| compound | symmetry | case | functional | cleaving energy [J/m²] |
|---|---|---|---|---|
| alpha-SnO | P4/nmm | sheet, 2 layers | vdW-DF-cx | 0.55 |